{"formula": "Cu₂Th", "sg": "#191", "xc": "PBEsol with spin–orbit coupling", "plasma energy [eV]": 4.4, "root mean square Fermi speed [×10⁶ m/s]": 0.44, "states of both spins at Fermi level [per eV per atom]": 0.72, "electron phonon coupling lambda": 0.50, "transport electron phonon coupling": 0.52, "phonon energy below which half of the transport coupling lies [meV]": 11}
{"formula": "Ni₂BaSi", "sg": "#59", "xc": "r²SCAN", "plasma energy [eV]": 3.6, "root mean square Fermi speed [×10⁶ m/s]": 0.50, "coupling weighted logarithmic mean phonon energy [meV]": 15, "coupling weighted root mean square phonon energy [meV]": 21, "lambda times mean square phonon energy [meV²]": 99, "phonon energy below which half of lambda lies [meV]": 16}
{"formula": "Sn₃Pt₂IrY₃", "sg": "#189", "xc": "r²SCAN", "plasma energy (a) [eV]": 3.1, "plasma energy (c) [eV]": 4.5}
{"formula": "BaPt", "sg": "P63/mmc", "xc": "r²SCAN", "plasma energy [eV]": 2.3, "root mean square Fermi speed [×10⁶ m/s]": 0.53, "states of both spins at Fermi level [per eV per atom]": 0.23, "electron phonon coupling lambda": 0.13, "transport electron phonon coupling": 0.13, "phonon energy below which half of the transport coupling lies [meV]": 7.4}